Simulation summary

orthorhombic Ta8RaO14 (Pbam) | r2SCAN meta-GGA | cell volume V (46 atoms) 577.8 Å³
hexagonal Au2ScCdSi2 (P-6m2) | PET-OMAD-S (machine-learned potential) | cell volume V (6 atoms) 105.4 Å³
monoclinic ZnSr2GeN (P21/m) | HSE06 hybrid DFT | cell volume V 235.1 Å³ | number of atoms in the cell 10
tetragonal Fe2CuO2F4 (P42nm) | r2SCAN+U | cell volume V 199.6 Å³ | number of formula units Z 2 | volume per atom 11.09 Å³
tetragonal TiZn4Mg11S16 (I-42m) | r2SCAN meta-GGA | cell volume V 1405 Å³ | number of formula units Z 2
rhombohedral Co9TaHf2 (R-3m) | PET-OMat-S (machine-learned potential) | cell volume V (hexagonal axes, 36 atoms) 456.2 Å³ | volume per atom 12.67 Å³
tetragonal RuMgO4 (I41/amd) | HSE06 hybrid DFT | cell volume V 293.4 Å³ | number of atoms in the cell 24
cubic Cu4MgLi7Ge3Si (P-43m) | r2SCAN+rVV10 | cell volume V (Z = 1) 207.0 Å³
hexagonal IrLi4H3 (P-6m2) | r2SCAN meta-GGA | cell volume V 71.84 Å³ | number of formula units Z 1
B1 TlCl | MACE-MPA-0 (machine-learned potential) | cell volume V 279.9 Å³ | number of atoms in the cell 8
cubic ScTlFr2Cl6 (Fm-3m) | r2SCAN meta-GGA | cell volume V (Z = 4) 1369 Å³
rhombohedral Sn4Ti6Y (R-3m) | r2SCAN meta-GGA | cell volume V (hexagonal axes, 33 atoms) 668.2 Å³ | volume per atom 20.25 Å³
tetragonal CoRu3MoTi3 (P4mm) | HSEsol (remark: doubtful) | cell volume V 110.4 Å³ | number of formula units Z 1
hexagonal Ir3Pd3GeSi2 (P-6) | r2SCAN meta-GGA | cell volume V 129.8 Å³ | number of atoms in the cell 9
hexagonal BiGaCuI (P63mc) | PET-OMAD-S (machine-learned potential) | cell volume V (Z = 2) 234.5 Å³
stannite SnHgCu2Se4 (I-42m) | optPBE-vdW | cell volume V 417.2 Å³ | number of formula units Z 2